{"formula": "Y7Co6Al5", "sg": "Pmn21", "xc": "r²SCAN", "largest atomic magnetic moment [Bohr magnetons]": 1.45, "magnetisation μ_0M [T]": 0.00, "modulus of the electron spin polarization P(E_F) [%]": 0.00}
{"formula": "Pd4Pt7Sb", "sg": "C2/m, no. 12", "xc": "r²SCAN", "Sb 5p orbital occupancy per atom": 3.1, "centroid of the occupied Sb 5p PDOS (E_F = 0) [eV]": -5.53}
{"formula": "Pd7SnSi2", "sg": "I4/mmm, no. 139", "xc": "r²SCAN", "ε_2^inter(0.5 eV)": 71, "ε_2^inter(0.75 eV)": 36, "ε_2^inter(1 eV)": 23, "ε_2^inter(1.25 eV)": 21, "ε_2^inter(1.5 eV)": 21, "ε_2^inter(2 eV)": 18}
{"formula": "La2MgRhO6", "sg": "P-1, no. 2", "xc": "r²SCAN", "average partial charge on lanthanum by Bader partitioning [e]": 2.15, "average partial charge on magnesium by Bader partitioning [e]": 1.75, "average partial charge on rhodium by Bader partitioning [e]": 1.59, "average partial charge on oxygen by Bader partitioning [e]": -1.27}
{"formula": "marsturite (NaCaMn3Si5O14(OH))", "xc": "HSE", "computed minimum direct band gap [eV]": 4.60}
{"formula": "Ti2Pt2AlSb", "sg": "I-42d, no. 122", "xc": "r²SCAN", "remark": "signs depend on the cell's orientation", "r63^ion [pm/V]": 0.53, "r41^ion [pm/V]": 0.49}
{"formula": "pyrite-type tin dioxide", "case": "(1 1 1) facet, 3 O termination above Sn4O2", "xc": "r²SCAN", "surface energy σ [J m-2]": 1.32}
{"formula": "Cs3CePm3S8", "sg": "R-3m, no. 166", "xc": "r2SCAN+rVV10", "remark": "4f levels left out", "energy above the ground-state hull [meV per atom]": 21, "ρ [g/cm^3]": 4.24}
{"formula": "CaTi2O5", "sg": "Pbam, no. 55", "case": "Li_Ca defect", "xc": "r2SCAN with HSE06 band edges", "remark": "further charges may be stable", "(3+/0) defect level above the top of the valence band [eV]": 0.82, "(3+/0) defect level below the bottom of the conduction band [eV]": 3.47, "(0/-) defect level above the top of the valence band [eV]": 1.09, "(0/-) defect level below the bottom of the conduction band [eV]": 3.20}
{"formula": "Pd2Pt4Cu3", "sg": "P3m1, no. 156", "xc": "r²SCAN", "400–700 nm absorption cross section per volume of a sphere in water in the small-particle limit [μm²/μm³]": 17, "700–1350 nm absorption cross section per volume of a sphere in water in the small-particle limit [μm²/μm³]": 3.1}
{"formula": "Sc6AlAs2Se3", "sg": "C2/m", "xc": "r²SCAN", "Sc 3d orbital occupancy per atom": 1.9, "centroid of the occupied Sc 3d PDOS (E_F = 0) [eV]": -2.81, "Al 3p orbital occupancy per atom": 2.6, "centroid of the occupied Al 3p PDOS (E_F = 0) [eV]": -1.45, "As 4s orbital occupancy per atom": 1.6, "centroid of the occupied As 4s PDOS (E_F = 0) [eV]": -11.50}
{"formula": "B-niobium pentoxide", "sg": "C2/c, no. 15", "case": "Cl_O defect, 8f site at (0.11, 0.45, 0.97)", "xc": "r2SCAN with HSE06 band edges", "remark": "further charges may be stable", "FWHM at 300 K of the luminescence from hole capture by a centre of charge 0 [eV]": 0.53}
{"formula": "TiNi7", "sg": "P-6m2, no. 187", "xc": "r²SCAN", "average partial charge on titanium by Bader partitioning [e]": 1.43, "average partial charge on nickel by Bader partitioning [e]": -0.20}
{"formula": "Pa2I8Cl", "sg": "C2/m, no. 12", "xc": "r2SCAN+rVV10 shifted to the HSE06 gap", "refractive index n for 589 nm light polarised almost normal to the a–b plane": 2.00, "principal refractive index at 589 nm (8° from a)": 2.34, "RI at 589 nm (along b)": 2.56}
{"formula": "Sn3MnO", "sg": "Pm-3m", "xc": "GGA-PBEsol", "magnetic moment [Bohr magnetons per atom]": 0.83}
{"formula": "Mg8Pd2Au", "sg": "Immm", "xc": "r²SCAN", "real part of the relative permittivity at 633 nm": -11, "imaginary part of the dielectric function at 633 nm": 8.9}
{"formula": "β-MoB", "sg": "Cmcm", "xc": "MACE-MPA-0 (machine-learned potential)", "remark": "without LO-TO splitting", "maximum zone-center phonon frequency (no LO-TO splitting) [1/cm]": 675}
{"formula": "Bi2SnSe4", "sg": "R-3m, no. 166", "xc": "r2SCAN+SOC", "remark": "The undoped crystal's own electrons and holes change the coefficient by 10 μV/K or more up to 10¹⁹ per cm³ at 300 K, up to 10²⁰ at 600 K and up to 10²⁰ at 900 K, and the second set's often at heavier doping and lower temperature too. Those values hang on the gap, and on giving electrons and holes the same relaxation time. r2SCAN usually makes a gap too narrow. HSE06 gives these bands a gap of 0.20 eV", "intrinsic Seebeck coefficient along the a axis at 300 K [μV K⁻¹]": -58, "undoped c-axis Seebeck coefficient at 300 K [μV K⁻¹]": 251, "undoped c-axis Seebeck coefficient at 600 K [μV K⁻¹]": 304, "undoped c-axis Seebeck coefficient at 900 K [μV K⁻¹]": 309}
{"formula": "KBiO2", "sg": "C2/c, no. 15", "case": "temperature: 300, grain: 20, mass of: K, mass: 133.0", "xc": "Boltzmann equation in r2SCAN, with K's mass set to 133", "average lattice thermal conductivity at 300 K (BTE, r2SCAN) with the atomic mass of one element changed [W/m·K]": 2.37, "maximum directional κ_L at 300 K from the r2SCAN phonon Boltzmann transport equation with one element's mass modified [W/m·K]": 3.82, "κ_lat along the lowest-conductivity axis (T = 300 K, BTE, r²SCAN, mass of one atomic species changed) [W/m·K]": 1.21, "lattice thermal conductivity anisotropy κ_max/κ_min at 300 K with one element's mass changed (BTE, r2SCAN)": 3.17, "direction-averaged κ_L at 300 K without isotope scattering (r2SCAN phonon BTE, modified atomic mass for one element) [W/m·K]": 2.37, "average frequency-normalised phonon broadening at 300 K from Boltzmann transport in r2SCAN with a modified mass for one element [%]": 3.92}
{"formula": "LiCu2Sn", "sg": "P63/mmc", "xc": "GGA-PBEsol", "volume per atom [A^3/atom]": 14.7}
{"formula": "La2AuGa", "sg": "P4/mmm, no. 123", "xc": "r²SCAN", "ε_2^inter(0.5 eV)": 35, "ε_2^inter(0.75 eV)": 34, "ε_2^inter(1 eV)": 37, "ε_2^inter(1.25 eV)": 44, "ε_2^inter(1.5 eV)": 31, "ε_2^inter(2 eV)": 19}
{"formula": "Fe3Co", "sg": "P2/m", "xc": "r2SCAN+SOC", "spin magnetization μ₀M [T]": 2.50, "measured": "Fe3Co (phase not stated): saturation magnetisation = 2.504 T (298 K)"}
{"formula": "Pnnm Pd2B (101) deposited on R-3c InF3 (01-12)", "xc": "r2SCAN+rVV10 with HSE06 band edges", "remark": "this method failed a lab check: a barrier's change between two metals on one substrate", "electron injection barrier [eV]": 1.05, "hole injection barrier [eV]": 5.39}
{"formula": "BaCa2P2", "sg": "P-3m1, no. 164", "xc": "r2SCAN+rVV10", "conduction-band effective mass [mₑ]": 0.62}
{"formula": "SnMoF6", "sg": "P-1", "xc": "HSE", "computed E_gap [eV]": 2.19}
{"formula": "Li8N2Se", "sg": "I41md, no. 109", "case": "Vac_Se defect", "xc": "r2SCAN with HSE06 band edges", "remark": "further charges may be stable", "zero-phonon line (ZPL) for hole capture at q = 0 [eV]": 1.63, "relaxation energy for hole capture in charge state 0 [eV]": 0.49, "mean phonon energy ħω for hole capture at q = 0 [meV]": 59, "lower limit on the Huang–Rhys factor for hole capture by a center of charge 0": 8.3, "classical barrier ΔE_b for non-radiative hole capture in the 0 charge state [eV]": 0.67, "luminescence band maximum for radiative capture of a hole by the defect with charge 0 [eV]": 1.14}
{"formula": "ZrTi2Fe2Rh3Sn3", "sg": "Imm2, no. 44", "case": "double counting: fixed, bands: r2scan, kelvin: 600", "xc": "r2SCAN+DMFT at 600 K with a fixed double counting", "percentage of magnetic-ion-derived states at the poorer edge of the DMFT gap E_g, reported as 0 if E_g is zero or set by a wide band [%]": 0.00}
{"formula": "Mn4GaAlC2", "sg": "P-6m2, no. 187", "case": "(0001) facet, Ga termination above Mn", "xc": "r²SCAN", "WF [eV]": 4.50}
{"formula": "Sc3RhIr2Sn3", "sg": "P-62m, no. 189", "xc": "r²SCAN", "Sc 3d orbital occupancy per atom": 1.8, "centroid of the occupied Sc 3d PDOS (E_F = 0) [eV]": -2.16, "Rh 4d orbital occupancy per atom": 8.5, "centroid of the occupied Rh 4d PDOS (E_F = 0) [eV]": -2.67, "Ir 5d orbital occupancy per atom": 8.1, "centroid of the occupied Ir 5d PDOS (E_F = 0) [eV]": -2.48}
{"formula": "InAlSb2", "sg": "I-42d, no. 122", "xc": "r²SCAN", "powder d_eff [pm/V]": 123, "d_max for E(2ω) ∥ E(ω) [pm/V]": 168, "Miller δ [pm/V]": 0.092}
{"formula": "FePt12Al3", "sg": "P4/mmm, no. 123", "xc": "r²SCAN", "maximum sphere-projected spin moment [Bohr magnetons]": 3.62}
{"formula": "vanadium disilicide", "sg": "Fm-3m, no. 225", "xc": "HSE", "computed E_gap [eV]": 0.00, "measured": "VSi2 (P6222): band gap = 0 eV (a metal, no gap)"}